DFT results

[r²SCAN+rVV10] rhombohedral Cs2B12Br12 in No. 148: E_hull = 0.0 meV per atom, cohesive energy per atom = 4.42 eV per atom, density ρ = 3.47 g/cm3
[r²SCAN+rVV10] C16H16BrF3O2 in P21: effective electron mass in the b direction = 5.7 m_e
[OFR2] orthorhombic CaCu2O3 in No. 59, point defect Sc_Ca, 1 out of 8 (remark: doubtful: it includes the strain energy of another functional's geometry): ΔE_sub = -1.79 eV
[r²SCAN+rVV10 shifted to the HSE06 gap] rhombohedral K2Sn(SH)6 in No. 148: zero-frequency electronic refractive index = 1.97, ε∞ = 3.89, 589 nm refractive index = 2.04, long-wavelength birefringence = 0.035, birefringence (λ = 589 nm) = 0.039, Abbe number = 18
[DFT-HSE06] tetragonal Rh5Pt3 in No. 123, (110)-oriented surface, 3.8 Å thick film: theoretical energy band gap = 0.00 eV
[r²SCAN+rVV10] tetragonal BiMgO2F in No. 99, evaluated at temperature T = 600 K: κL along a = 4.4 W/(m·K), lattice thermal conductivity along the b axis = 4.4 W/(m·K), κph ∥ c = 1.6 W/(m·K)
[DFT-r2SCAN] Y2V3Ge4 in P21/c: electronic density of states at the Fermi level N(EF) = 0.38 per eV per atom
[DFT-PBEsol] hexagonal ScTi2B6 in No. 191: lowest optical phonon frequency at Γ (imaginary shown as negative) = 318.6 cm^-1, ab-plane electron-phonon resistivity at 300 K = 5.707 μΩ·cm, phonon contribution to the c-axis resistivity at 300 K = 7.341 μΩ·cm, EPC constant λ = 0.190, electron mean free path (EMFP) at 300 K = 22.35 nm
[DFT-r2SCAN] VO2F in Cc: shear elastic modulus = 42.4 GPa, elastic modulus = 87.9 GPa
[DFT-r2SCAN] orthorhombic PdCrO4 in No. 65, evaluated at temperature T = 600 K: κL along a = 12 W/(m·K), lattice thermal conductivity along the b axis = 14 W/(m·K), κph ∥ c = 25 W/(m·K)
[DFT-r2SCAN] hexagonal LaRhAs in No. 194: per-atom electron population of the occupied La(5d) states = 2.0, band center ε_5d − EF of occupied La states = -2.52 eV, per-atom electron population of the occupied La(4f) states = 0.2, band center ε_4f − EF of occupied La states = -1.58 eV, per-atom electron population of the occupied Rh(4d) states = 8.4, band center ε_4d − EF of occupied Rh states = -2.21 eV
[DFT-PBEsol] Ga2VPO8 in P-4, 2 + 2 superlattice: atomic volume = 16.9 Å^3/atom
[PET-OMat-S (machine-learned potential)] Bi2ZrO5 in Cmc21: lowest optical phonon frequency at Γ (imaginary shown as negative) = 52.68 cm^-1
[r²SCAN+rVV10 and r²SCAN] hexagonal Rb3OI in No. 194: wavenumber of the most intense infrared band = 214 cm^-1, integrated intensity of the strongest infrared absorption band = 612 km/mol, sum of IR intensities = 1198 km/mol, highest polar longitudinal optical phonon frequency = 305 cm^-1
[r²SCAN+rVV10] monoclinic Hg3W4Mo2Se12 in No. 12: density ρ = 9.00 g/cm3, energy above the convex hull of competing phases = 13 meV per atom, cohesive energy per atom = 4.35 eV per atom
[DFT-r2SCAN] V2MoAu, (100) thin film, approximately 9 Å thick, indexed in the ordered unit cell, with Pt on the outermost Au sites (remark: doubtful): net magnetic moment μ = 0.37 μ_B/atom